Within r2SCAN, Co8CuNbTi2 (Pmm2, #25) is found to have a cell volume of 140.8 Å³, a number of atoms in the cell of 12 and a volume per atom of 11.73 Å³.
Within PBEsol, TeTi5 (C2/m, #12) is found to have a unit cell volume (12 atoms) of 205.9 Å³ and a volume per atom of 17.16 Å³.
Within r2SCAN, scheelite-type sodium bismuth tungstate (I-4, #82) is found to have a cell volume of 317.5 Å³ and a number of atoms in the cell of 24.
Within MACE-MPA-0 (machine-learned potential), Fe2SnU2 (P4/mbm, #127) is found to have a conventional cell volume (Z = 2) of 179.6 Å³.
indium(III) sulfide (In2S3) (R-3c, #167) was studied in PET-OMAD-S (machine-learned potential), where its unit cell volume (hexagonal axes) equals 659.5 Å³ and its number of formula units Z equals 6.
Within MACE-MPA-0 (machine-learned potential), Cu2SO (Fmmm) is found to have a volume of the conventional unit cell (32 atoms) of 448.5 Å³.
Sb3Se2Te (P-3m1, #164) was studied in PBE+D3(BJ), where its unit cell volume (Z = 2) equals 337.0 Å³.
Within PBE, Mo2Ti (P-3m1, #164) is found to have a unit cell volume (Z = 1) of 47.83 Å³.
Within vdW-DF3-opt1, MgPt2Sn (I4/mmm) is found to have a volume of the unit cell of 134.2 Å³ and a number of formula units Z of 2.
Within PBEsol, As3Na (R-3m, #166) is found to have a cell volume V (hexagonal axes) of 397.9 Å³ and a number of atoms in the cell of 12.
Within r2SCAN+D3(BJ)-ATM, K2Na2ThO4 (C2/m) is found to have a cell volume V (18 atoms) of 329.6 Å³.
Within HSEsol, KAuS (P-6m2) is found to have a cell volume V of 72.57 Å³ and a number of formula units Z of 1.
Within r2SCAN, CdTe2Zn (R3m, #160) is found to have a unit cell volume (hexagonal axes, 24 atoms) of 764.2 Å³ and a volume per atom of 31.84 Å³.
Within PET-MAD-S 1.6 (machine-learned potential), AgBaBiTe3 (P2_1/m, #11) is found to have a unit cell volume (12 atoms) of 419.1 Å³.
Within MACE-MPA-0 (machine-learned potential), MnTa2 (I4/mmm, #139) is found to have a cell volume V (6 atoms) of 93.69 Å³.
Within r2SCAN, CuO3Sc (R-3c, #167) is found to have a cell volume V (hexagonal axes, Z = 6) of 298.1 Å³ and a volume per atom of 9.938 Å³.
Within r2SCAN, PrZn3P3 (P63/mmc) is found to have a volume of the conventional unit cell of 282.8 Å³ and a number of atoms in the cell of 14.
Within PBEsol, AlB2Ga2N5 (Cm, #8) is found to have a cell volume (Z = 2) of 175.8 Å³.
Ga6LuN8Sc (C2/m, #12) was studied in PBEsol, where its cell volume V (Z = 2) equals 328.6 Å³.
As2Ga3Sb (P3m1, #156) was studied in PBE, where its volume of the conventional unit cell equals 155.2 Å³ and its number of atoms in the cell equals 6.
GaGeMn (Immm, #71) was studied in r2SCAN, where its volume of the unit cell equals 196.6 Å³ and its number of formula units Z equals 4.
Within rigid-ion Morse (force field), GeO8SiZn4 (I-4, #82) is found to have a unit-cell volume of 327.7 Å³ and a number of formula units Z of 2.
Sr2HfZrO6 (Amm2) was studied in MACE-MPA-0 (machine-learned potential), where its conventional cell volume equals 291.1 Å³ and its number of atoms in the cell equals 20.
Within GFN1-xTB (tight binding), MoS8W3 (P-6m2, #187) is found to have a unit cell volume of 205.7 Å³ and a number of atoms in the cell of 12.
Within PET-OMAD-S (machine-learned potential), NbV (Pm-3m, #221) is found to have a unit cell volume of 30.56 Å³ and a number of atoms in the cell of 2.
Within HSE06+D3(BJ), STe5Ti2 (Pm, #6) is found to have a unit-cell volume (8 atoms) of 188.1 Å³ and a volume per atom of 23.51 Å³.
Within r2SCAN+rVV10, Ca3H2La8N9 (R3m, #160) is found to have a unit cell volume (hexagonal axes, 66 atoms) of 1179 Å³.
titanium(III) oxychloride (TiOCl) (Pmmn, #59) was studied in SCAN, where its cell volume (Z = 2) equals 104.2 Å³ and its volume per atom equals 17.36 Å³.
Pd8Te (I4/mmm) was studied in PBEsol, where its cell volume (18 atoms) equals 273.2 Å³.
Within HSE12+SOC, CrTa5 (P4/mmm, #123) is found to have a volume of the unit cell (Z = 1) of 102.4 Å³.
Within r2SCAN, CuHfRh2 (Fm-3m, #225) is found to have a unit cell volume of 237.1 Å³ and a number of atoms in the cell of 16.
Ca3Rh8Sr (R3m, #160) was studied in r2SCAN, where its unit cell volume (hexagonal axes) equals 645.8 Å³ and its number of formula units Z equals 3.